[r2SCAN+rVV10 with HSE06 band edges] BaTe2(101)/PbZrO3(011) heterojunction: valence band discontinuity ΔEv (positive if higher in BaTe2) = 1.47 eV, conduction band discontinuity ΔEc (positive if higher in BaTe2) = -0.98 eV